Computed values

formula & symmetry & functional & result \\
\hline
orthorhombic ordered Mg1.5Zn0.5Ga & No. 65 & r2SCAN & elastic constant C11 97.8 GPa; elastic constant C12 23.4 GPa; elastic constant C13 43.5 GPa; elastic constant C22 98.0 GPa; elastic constant C23 42.7 GPa; elastic constant C33 91.2 GPa \\
trigonal Hf3S4Se2 & No. 157 & rev-vdW-DF2 & hole effective mass (harmonic mean over directions) 0.390 mₑ \\
monoclinic Y5Rh2 & No. 15 & r2SCAN & first-neighbor distance r(Y–Rh) 2.74 angstrom \\
tetragonal MgZnSnAl2 & No. 107 & r²SCAN+SOC & electronic density of states near the Fermi level (within about 0.2 eV) 0.325 states/eV per atom \\